{"compound": "ScSb3Te6", "space_group": "R-3m", "system": "C on Te's site", "method": "the study of a defect in HSE06 (with r2SCAN+rVV10's lattice and size correction)", "E_A − E_VBM of the defect (HSE06) [eV]": 0.35, "deepest defect energy level above the VBM or below the CBM, whichever is closer (DFT-HSE06) [eV]": 0.35}